With the learned potential PET-MAD (on structures that it relaxed and DFT didn't), we obtain for ilmenite NaSbO<sub>3</sub> (ion: Na, by: vacancy) a MLIP energy barrier for sodium migration via the vacancy mechanism of 0.38 eV and a ML-potential V_Na diffusion barrier E<sub>mig</sub> for transport in all three directions of 0.62 eV.